{"formula": "SnEuTeO6", "sg": "P312", "case": "Sn-119 Moessbauer spectrometry", "xc": "r²SCAN", "isomer shift against CaSnO3 or SnO2 (Sn) [mm/s]": 0.25, "quadrupole splitting (Sn) [mm/s]": -0.49, "field gradient Vzz (Sn) [×10²¹ V/m²]": 5.89, "field gradient's asymmetry (Sn)": 0.00}
{"formula": "Bi5SnCa8", "sg": "I-4", "case": "Sn-119 Moessbauer spectrometry", "xc": "r2SCAN+rVV10", "isomer shift against CaSnO3 or SnO2 (Sn) [mm/s]": 2.32, "quadrupole splitting (Sn) [mm/s]": -0.29, "field gradient Vzz (Sn) [×10²¹ V/m²]": 3.51, "field gradient's asymmetry (Sn)": 0.00}
{"formula": "SnZn2Ag9", "sg": "P4/mmm", "case": "Sn-119 Moessbauer spectrometry", "xc": "r²SCAN", "isomer shift against CaSnO3 or SnO2 (Sn) [mm/s]": 2.05, "quadrupole splitting (Sn) [mm/s]": -0.10, "field gradient Vzz (Sn) [×10²¹ V/m²]": 1.19, "field gradient's asymmetry (Sn)": 0.00}
{"formula": "Sn2InLa9", "sg": "P4/mmm", "case": "Sn-119 Moessbauer spectrometry", "xc": "r²SCAN", "isomer shift against CaSnO3 or SnO2 (Sn) [mm/s]": 1.78, "quadrupole splitting (Sn) [mm/s]": -0.01, "field gradient Vzz (Sn) [×10²¹ V/m²]": 0.181, "field gradient's asymmetry (Sn)": 0.00}
{"formula": "SnIn2Ag8", "sg": "C2/m", "case": "Sn-119 Moessbauer spectrometry", "xc": "r²SCAN", "isomer shift against CaSnO3 or SnO2 (Sn) [mm/s]": 2.08}
{"formula": "SnHg2Br8", "sg": "C2/m", "case": "Sn-119 Moessbauer spectrometry", "xc": "r2SCAN+rVV10", "isomer shift against CaSnO3 or SnO2 (Sn) [mm/s]": 1.18, "quadrupole splitting (Sn) [mm/s]": 0.36, "field gradient Vzz (Sn) [×10²¹ V/m²]": -4.34, "field gradient's asymmetry (Sn)": 0.26}
{"formula": "SnSbTe4", "sg": "C2/m", "case": "Sn-119 Moessbauer spectrometry", "xc": "r2SCAN+rVV10", "isomer shift against CaSnO3 or SnO2 (Sn) [mm/s]": 2.38, "quadrupole splitting (Sn) [mm/s]": -0.52, "field gradient Vzz (Sn) [×10²¹ V/m²]": 6.22, "field gradient's asymmetry (Sn)": 0.12}
{"formula": "SnInAgZr", "sg": "Pmmm", "case": "Sn-119 Moessbauer spectrometry", "xc": "r²SCAN", "isomer shift against CaSnO3 or SnO2 (Sn) [mm/s]": 1.96, "quadrupole splitting (Sn) [mm/s]": -1.85, "field gradient Vzz (Sn) [×10²¹ V/m²]": 22.0, "field gradient's asymmetry (Sn)": 0.28}
{"formula": "Sn2In5Mg5", "sg": "C2/m", "case": "Sn-119 Moessbauer spectrometry", "xc": "r²SCAN", "isomer shift against CaSnO3 or SnO2 (Sn) [mm/s]": 2.43, "quadrupole splitting (Sn) [mm/s]": -0.88, "field gradient Vzz (Sn) [×10²¹ V/m²]": 10.3, "field gradient's asymmetry (Sn)": 0.46}
{"formula": "Sn4PdIr", "sg": "P4/mmm", "case": "Sn-119 Moessbauer spectrometry", "xc": "r²SCAN", "isomer shift against CaSnO3 or SnO2 (Sn) [mm/s]": 1.89, "quadrupole splitting (Sn) [mm/s]": -0.54, "field gradient Vzz (Sn) [×10²¹ V/m²]": 5.74, "field gradient's asymmetry (Sn)": 0.96}
{"formula": "Sn2MoZr8", "sg": "Immm", "case": "Sn-119 Moessbauer spectrometry", "xc": "r²SCAN", "isomer shift against CaSnO3 or SnO2 (Sn) [mm/s]": 1.53, "quadrupole splitting (Sn) [mm/s]": -0.40, "field gradient Vzz (Sn) [×10²¹ V/m²]": 4.46, "field gradient's asymmetry (Sn)": 0.66}
{"formula": "Sn4NiFe", "sg": "P4/mcc", "case": "Sn-119 Moessbauer spectrometry", "xc": "r²SCAN", "isomer shift against CaSnO3 or SnO2 (Sn) [mm/s]": 2.19, "quadrupole splitting (Sn) [mm/s]": 0.82, "field gradient Vzz (Sn) [×10²¹ V/m²]": -9.78, "field gradient's asymmetry (Sn)": 0.21}
{"formula": "Ba3Pd7Sn2", "sg": "R-3m", "case": "119Sn Mössbauer spectrum", "xc": "r²SCAN", "isomer shift against CaSnO3 or SnO2 (Sn) [mm/s]": 1.81, "quadrupole splitting (Sn) [mm/s]": 1.00, "field gradient Vzz (Sn) [×10²¹ V/m²]": -12.1, "field gradient's asymmetry (Sn)": 0.00}
{"formula": "Sn2Ag3Si3P6", "sg": "I-43m", "case": "Sn-119 Moessbauer spectrometry", "xc": "r²SCAN", "isomer shift against CaSnO3 or SnO2 (Sn) [mm/s]": 2.50, "quadrupole splitting (Sn) [mm/s]": 1.12, "field gradient Vzz (Sn) [×10²¹ V/m²]": -13.5, "field gradient's asymmetry (Sn)": 0.00}
{"formula": "SnRh2Na2O6", "sg": "C2/m", "case": "Sn-119 Moessbauer spectrometry", "xc": "r²SCAN", "isomer shift against CaSnO3 or SnO2 (Sn) [mm/s]": 0.65, "quadrupole splitting (Sn) [mm/s]": -0.88, "field gradient Vzz (Sn) [×10²¹ V/m²]": 10.4, "field gradient's asymmetry (Sn)": 0.32}
{"formula": "Mg2ZnSnF8", "sg": "Cmmm", "case": "119Sn Mössbauer spectrum", "xc": "r²SCAN", "isomer shift against CaSnO3 or SnO2 (Sn) [mm/s]": 4.58, "quadrupole splitting (Sn) [mm/s]": -0.38, "field gradient Vzz (Sn) [×10²¹ V/m²]": 4.60, "field gradient's asymmetry (Sn)": 0.20}